Calculated properties

We ran PET-OMAD-S (machine-learned potential) on RuSb4 (P-1) and found that its unit cell volume is 376.7 Å³ and its number of atoms in the cell is 15. We ran DFT-LDA on Y₂ScCu₃O₆ (C2/m) and found that its unit cell volume (Z = 2) is 331.7 Å³. When 2H-Ge is calculated with PET-OMat-S (machine-learned potential), the unit cell volume (4 atoms) is 95.86 Å³. When LuCo₄B₄ (P4₂/nmc) is calculated with DFT (PBE), the unit cell volume is 171.7 Å³ and the number of formula units Z is 2. When Cs2GeI2Br4 (I4/mmm) is calculated with r2SCAN+rVV10, the unit cell volume (Z = 2) is 650.0 Å³. We ran r2SCAN meta-GGA on NiAs-type BaO (P6₃/mmc) and found that its unit cell volume (4 atoms) is 82.10 Å³. We ran PET-MAD-S 1.6 (machine-learned potential) on Nb₂VWC₃ (R3m) and found that its unit cell volume (hexagonal axes, 21 atoms) is 244.4 Å³. We ran PET-OMat-S (machine-learned potential) on LiSrP (P6̄2m) and found that its unit cell volume (Z = 3) is 202.8 Å³ and its volume per atom is 22.54 Å³. We ran r2SCAN meta-GGA on LiRuF₄ (I4₁md) and found that its unit cell volume (24 atoms) is 267.4 Å³. When B₄C (Cm) is calculated with PBE0, the unit cell volume is 214.5 Å³, the number of atoms in the cell is 30 and the volume per atom is 7.150 Å³. When Nb₂GaC (R3m) is calculated with r2SCAN meta-GGA, the unit cell volume (hexagonal axes, 12 atoms) is 172.8 Å³. When CoSF (P3m1) is calculated with optB86b-vdW, the unit cell volume is 40.38 Å³ and the number of atoms in the cell is 3. We ran r2SCAN meta-GGA on Cs₂TeF₆ (R3m) and found that its unit cell volume (hexagonal axes) is 625.0 Å³ and its number of formula units Z is 3. We ran PBE+D3(BJ) on BiSbS3 (Cm) and found that its unit cell volume is 485.3 Å³, its number of formula units Z is 4 and its volume per atom is 24.27 Å³. When Sr₂HgOsO₆ (R3) is calculated with r2SCAN meta-GGA, the unit cell volume (hexagonal axes) is 494.1 Å³ and the number of atoms in the cell is 30. When TiSi2-type TiGe₂ is calculated with MACE-MPA-0 (machine-learned potential), the unit cell volume (Z = 8) is 385.1 Å³. When SrAgGe3 (I4mm) is calculated with DFT (PBEsol), the unit cell volume (10 atoms) is 214.1 Å³. When Na₂MgGeS₄ (I4̄) is calculated with r2SCAN meta-GGA, the unit cell volume (Z = 2) is 380.5 Å³. When CsGeSeS₂ (P1) is calculated with DFT (PBEsol), the unit cell volume is 306.1 Å³ and the number of atoms in the cell is 10. We ran HSE06 hybrid DFT on Sc₂TiNbO₇ (Cm) and found that its unit cell volume is 294.8 Å³, its number of atoms in the cell is 22 and its volume per atom is 13.40 Å³. We ran r2SCAN meta-GGA on Mg₂Hg₃ZnS₆ (P3m1) and found that its unit cell volume is 286.9 Å³ and its number of atoms in the cell is 12. When TiSiO₄ (I4̄) is calculated with rSCAN, the unit cell volume is 245.6 Å³ and the number of atoms in the cell is 12. We ran r2SCAN+U+rVV10 on Bi2Co2O5 (Ima2) and found that its unit cell volume (Z = 4) is 504.7 Å³. We ran r2SCAN meta-GGA on WZnO₂ (R3̄m) and found that its unit cell volume (hexagonal axes) is 143.8 Å³ and its number of formula units Z is 3. When Fe3Ge (Fm-3m) is calculated with DFT (PBE), the unit cell volume is 187.0 Å³ and the number of formula units Z is 4. When Co₃MoN₄ (R3m) is calculated with r2SCAN meta-GGA, the unit cell volume (hexagonal axes, Z = 3) is 223.2 Å³ and the volume per atom is 9.300 Å³. We ran DFT (PBEsol) on RuNiGe4 (R-3m) and found that its unit cell volume (hexagonal axes, 18 atoms) is 288.4 Å³. We ran PET-MAD-S 1.6 (machine-learned potential) on RbBrF₂ (R3̄m) and found that its unit cell volume (hexagonal axes, Z = 3) is 323.9 Å³. When Na2Sr3PuO6 (C2/m) is calculated with r2SCAN meta-GGA, the unit cell volume (24 atoms) is 372.0 Å³. When RbAs₃O₈ (C2/c) is calculated with HSE06 hybrid DFT, the unit cell volume (48 atoms) is 698.4 Å³. We ran DFT (PBEsol) on HfNbCoSi2 (I-4m2) and found that its unit cell volume (Z = 2) is 152.9 Å³. We ran r2SCAN+rVV10 on La₅Te₃ (P6₃/mcm) and found that its unit cell volume is 512.0 Å³ and its number of atoms in the cell is 16.